DFT results

1. In2SiTe (I-42d): r2SCAN+rVV10 and r2SCAN frequency of the most intense Raman mode 130 cm-1, strongest Raman peak area as % of total spectral area 33, Raman scattering efficiency S of the strongest mode 3400 ×10⁻⁹ per cm per sr, Raman scattering efficiency integrated over the whole spectrum 10000 ×10⁻⁹ per cm per sr, mean optical dielectric constant 11.84
2. Cr₃MnB₄ (Pmm2): DFT-r2SCAN largest local spin moment inside an integration sphere 2.26 Bohr magnetons
3. PbMg₂₄Zn₄Ni₃O₃₂ (I4/mmm): r2SCAN+U D_calc 4.67 g cm⁻³, energy relative to competing phases 70 meV/atom
4. In₃AsSe₃ (Pmn2₁), 600 K: r2SCAN+rVV10 median phonon group velocity (heat-carrying modes, minimum-κ direction) 1.1 km/s, median lifetime of the phonons responsible for heat conduction along the hardest heat-flow direction 9.5 ps
5. bridgmanite (MgSiO3) (Pnma), electrons: r2SCAN with spin–orbit coupling max. power factor/τ (T = 300 K) 2.7 ×10¹⁰ W/(m K² s), max. power factor/τ (T = 600 K) 7.6 ×10¹⁰ W/(m K² s), max. power factor/τ (T = 900 K) 14 ×10¹⁰ W/(m K² s)
6. SeS (C2), holes: HSE06 with spin–orbit coupling thermoelectric power (TEP) at 900 K with doping of 1e+18 per cubic centimetre 761 uV/K, thermoelectric power (TEP) at 900 K with doping of 1e+19 per cubic centimetre 563 uV/K, thermoelectric power (TEP) at 900 K with doping of 1e+20 per cubic centimetre 366 uV/K, thermoelectric power (TEP) at 900 K with doping of 1e+21 per cubic centimetre 185 uV/K
7. LaMgInGe2 (P3m1): DFT-r2SCAN modulus of rigidity 44.0 GPa, E-modulus 107 GPa, Poisson ratio (ν) 0.21, D_calc 5.57 g cm⁻³, B 61.9 GPa, A^U 0.11
8. ScTi₂Ta (P4/mmm): DFT-r2SCAN volume-specific absorption cross-section σ_abs/V of a small sphere in H₂O (400–700 nm) 15 μm²/μm³, volume-specific absorption cross-section σ_abs/V of a small sphere in H₂O (700–1350 nm) 5.8 μm²/μm³